With r²SCAN+rVV10, we obtain for LiInPo2 in I-42d, No. 122 a unit cell volume (16 atoms) of 568.5 Å³.

Calculations on GeSSe in P3m1, No. 156 with PET-MAD-S 1.6+D3(BJ) (machine-learned potential) yield a unit cell volume of 127.2 Å³ and a number of atoms in the cell of 6.

Calculations on RbNaSe in P4/nmm with r2SCAN yield a conventional cell volume of 186.3 Å³ and a number of atoms in the cell of 6.

Calculations on β-La with PBE yield a unit-cell volume of 156.5 Å³ and a number of atoms in the cell of 4.